orthorhombic La2O2(O2) in Amm2 by DFT (r2SCAN) → volume of the unit cell (12 atoms) 185.9 Å³